First-principles data

formula	space group	functional	result
Hf3Br2Cl4	P3m1	r²SCAN+D3(BJ)	unit cell volume (Z = 1) 199.5 Å³
TiV$_5$ intermetallic	Cmmm, no. 65	r²SCAN+D3(BJ)-ATM	cell volume V 164.5 Å³; number of formula units Z 2; volume per atom 13.71 Å³